1. Bi2NiPtO8 (P2/m, no. 10): r2SCAN+U E_above_hull 63 meV atom⁻¹, density of states at the Fermi level 0.02 per eV per atom, unrenormalized Sommerfeld coefficient γ0 0.6 mJ/(mol K²), density 9.13 g/cm³, E_form (SOC) -0.891 eV atom⁻¹
2. GdCdSn2 (P4/mmm): DFT-r2SCAN E_above_hull 0.0 meV atom⁻¹, cohesive energy Ec 3.36 eV atom⁻¹, density of states at the Fermi level 0.38 per eV per atom, unrenormalized Sommerfeld coefficient γ0 3.52 mJ/(mol K²), density 8.42 g/cm³, E_form (SOC) -0.463 eV atom⁻¹